Computed values

Within r2SCAN+U, CaMn3Al4O12 (Im-3) is found to have a unit cell volume of 368.4 Å³ and a number of atoms in the cell of 40.
epsilon-InSe (P-6m2) was studied in LDA, where its unit cell volume (8 atoms) equals 225.7 Å³.
C4H10N8O6Sr (P-1) was studied in r2SCAN+rVV10, where its volume of the conventional unit cell equals 539.4 Å³ and its number of atoms in the cell equals 58.
Rb2KNb3O9 (P3m1) was studied in PBEsol, where its volume of the conventional unit cell equals 198.3 Å³ and its number of formula units Z equals 1.
Within PBE, GaNbC2 (P63mc) is found to have a cell volume V of 111.0 Å³ and a number of formula units Z of 2.
Within PBE, Cd2YNbO6 (Cc) is found to have a unit-cell volume (40 atoms) of 614.5 Å³.
Within r2SCAN+rVV10, K2AgPS4 (P-1) is found to have a unit cell volume of 398.7 Å³ and a number of formula units Z of 2.
NbCo6Ge6 (P6/mmm) was studied in PBEsol, where its cell volume V equals 163.6 Å³, its number of formula units Z equals 1 and its volume per atom equals 12.58 Å³.
Within r2SCAN, W3RuN4 (Fmm2) is found to have a volume of the unit cell (64 atoms) of 663.8 Å³.
CaZnOS (P63mc) was studied in HSE06+D3, where its unit cell volume equals 134.0 Å³ and its number of atoms in the cell equals 8.
Within r2SCANh, LiBa2Rh (Fm-3m) is found to have a unit-cell volume of 481.6 Å³ and a number of atoms in the cell of 16.
Within PBEsol, SnPbO3 (Pm-3m) is found to have a cell volume V (5 atoms) of 75.21 Å³.
NaHgAs (P4/nmm) was studied in SevenNet-0 (machine-learned potential) (remark: doubtful: it relaxed to a cell whose proportions differ from the given one's by over 8%), where its unit cell volume (Z = 2) equals 156.2 Å³.
Zr4RuPd (P4/mmm) was studied in r2SCAN, where its conventional cell volume (6 atoms) equals 117.1 Å³.
SnSi3O8 (R3m) was studied in MACE-MPA-0 (machine-learned potential), where its cell volume (hexagonal axes) equals 711.4 Å³ and its number of formula units Z equals 3.
Within r2SCAN, Cu3VSe4 (Pmn21) is found to have a volume of the conventional unit cell of 340.8 Å³ and a number of atoms in the cell of 16.